## Br6GeMgNa2 [R3]
r2SCAN+rVV10 results
Ge quadrupolar coupling constant CQ (absolute value): 0.131 MHz
highest ν_NQR(Ge): 0.022 MHz

## BrCl5MnRb2 [I4mm]
r2SCAN+U+rVV10 shifted to the HSE06 gap results
RI (long-wavelength limit): 2.03
clamped-ion dielectric permittivity ε(∞): 4.14
refractive index at 589 nm: 2.41
long-wavelength birefringence: 0.088
double refraction for 589 nm light: 0.257
photon energy at which the direct absorption coefficient reaches 1 μm⁻¹: 2.00 eV